DFT results

Within MACE-MPA-0 (machine-learned potential), Nb15Ga (space group Pm-3m) is found to have a unit cell volume (16 atoms) of 287.7 Å³. MgAg2Sb (space group Cmcm) was studied in GGA-PBEsol, where its unit cell volume equals 321.1 Å³ and its number of atoms in the cell equals 16. Within r2SCAN+rVV10, CSb3 (space group P-3m1) is found to have a unit cell volume (24 atoms) of 637.0 Å³ and a volume per atom of 26.54 Å³. Within SevenNet-l3i5 (machine-learned potential), W3V (space group Cmmm) is found to have a unit cell volume of 124.2 Å³ and a number of atoms in the cell of 8. Within r²SCAN, RbSiF5 (space group Pna21) is found to have a unit cell volume of 417.8 Å³ and a number of formula units Z of 4. GaTiO (space group P4/nmm) was studied in OFR2, where its unit cell volume (6 atoms) equals 82.68 Å³ and its volume per atom equals 13.78 Å³. Al2In (space group Pmmn) was studied in GGA-PBEsol, where its unit cell volume equals 118.5 Å³, its number of atoms in the cell equals 6 and its volume per atom equals 19.75 Å³. CsCr2As2 (space group I4/mmm) was studied in r²SCAN, where its unit cell volume equals 274.5 Å³, its number of formula units Z equals 2 and its volume per atom equals 27.45 Å³. Lu3CuO5 (space group P21/c) was studied in r²SCAN, where its unit cell volume equals 513.0 Å³ and its number of atoms in the cell equals 36. K2Mo4O11 (space group Cc) was studied in r2SCAN+U, where its unit cell volume (Z = 4) equals 837.8 Å³ and its volume per atom equals 12.32 Å³. Within r²SCAN, Ti6TlB11 (space group R3m) is found to have a unit cell volume (hexagonal axes) of 1058 Å³, a number of atoms in the cell of 108 and a volume per atom of 9.800 Å³. B2 LiMg (space group Pm-3m) was studied in r²SCAN, where its unit cell volume equals 40.64 Å³, its number of atoms in the cell equals 2 and its volume per atom equals 20.32 Å³. Within GGA-PBEsol, Hg2SiGeO6 (space group R-3) is found to have a unit cell volume (hexagonal axes) of 304.9 Å³, a number of formula units Z of 3 and a volume per atom of 10.16 Å³. Hf2Ti2N3 (space group C2/m) was studied in GGA-PBEsol, where its unit cell volume equals 165.3 Å³ and its number of atoms in the cell equals 14. Fe4Pt3Ni (space group Pmmm) was studied in GAM, where its unit cell volume (8 atoms) equals 109.8 Å³. Within SG4, rock-salt tin monophosphide (space group Fm-3m) is found to have a unit cell volume (8 atoms) of 165.3 Å³ and a volume per atom of 20.67 Å³.